Calculated properties

Crystal & Symmetry & Theory & Result \\
\hline
Sr2MgRh4Ge3 & P-4m2 & r²SCAN & conventional cell volume (10 atoms) 189.4 Å³ \\
W2TiS5Te & Cm & PET-OMat-S+D3(BJ) (machine-learned potential) & conventional cell volume (Z = 2) 342.3 Å³ \\
HfSi3O8 & Fmm2 & r²SCAN & conventional cell volume 972.0 Å³; number of formula units Z 4 \\
NbAl7 & Fm-3m & GGA-PBEsol & conventional cell volume 513.4 Å³; number of formula units Z 4 \\
MnCl2 (manganese(II) chloride) & I-42d & r2SCAN+U & conventional cell volume 338.9 Å³; number of atoms in the cell 12; volume per atom 28.24 Å³ \\
Li2CuIn & F-43m & DFT-LDA & conventional cell volume 231.2 Å³; number of atoms in the cell 16; volume per atom 14.45 Å³ \\
WMoRuNi & Pmmm & AM05 & conventional cell volume 53.93 Å³; number of formula units Z 1 \\
KNa4Cl5 & C2/m & r2SCAN+rVV10 & conventional cell volume 465.8 Å³; number of formula units Z 2 \\
HfMoS3Te & P3m1 & HSE06+D3(BJ) & conventional cell volume (Z = 1) 118.1 Å³ \\
KNa2Au3Bi2 & R-3m & r2SCAN+rVV10 & conventional cell volume (hexagonal axes) 637.9 Å³; number of formula units Z 3 \\
RbCl & Pm-3m & GGA-PBEsol & conventional cell volume (2 atoms) 58.76 Å³ \\
GaAl4N2P3 & I-4m2 & DFT-LDA & conventional cell volume (20 atoms) 308.0 Å³; volume per atom 15.40 Å³ \\
Al2SnO5 & Pnma & GGA-PBE & conventional cell volume 387.7 Å³; number of atoms in the cell 32 \\
NaLiClI & R3m & PET-MAD-S 1.6+D3(BJ) (machine-learned potential) & conventional cell volume (hexagonal axes) 284.9 Å³; number of atoms in the cell 12 \\
K2PtAt6 & I4/mmm & r2SCAN+rVV10 & conventional cell volume (Z = 2) 726.1 Å³ \\
Mg6PtIn2 & P-62m & MACE-MPA-0 (machine-learned potential) & conventional cell volume 196.1 Å³; number of formula units Z 1 \\
ordered In1.5Al1.5NP2 & P3m1 & MACE-MPA-0 (machine-learned potential) & conventional cell volume (12 atoms) 237.5 Å³ \\
BaMg4GeSi2 & P4/mmm & GGA-PBEsol & conventional cell volume (Z = 1) 180.2 Å³ \\
stishovite (silica) & P42/mnm & PET-OMat-S (machine-learned potential) & conventional cell volume (6 atoms) 48.30 Å³ \\
Ge6MoWCo4 & I4/mmm & r²SCAN & conventional cell volume 311.6 Å³; number of formula units Z 2; volume per atom 12.98 Å³ \\
AlSnO3 & P-31m & GGA-PBEsol & conventional cell volume 138.6 Å³; number of formula units Z 2 \\
Na3B3Te2O12 & Ia-3d & r²SCAN & conventional cell volume (Z = 8) 1472 Å³ \\
TiO2 (titanium dioxide) & Cmce & r²SCAN & conventional cell volume (Z = 32) 1141 Å³ \\
NiPdIn4 & P4/mmm & HSE & conventional cell volume 124.3 Å³; number of formula units Z 1 \\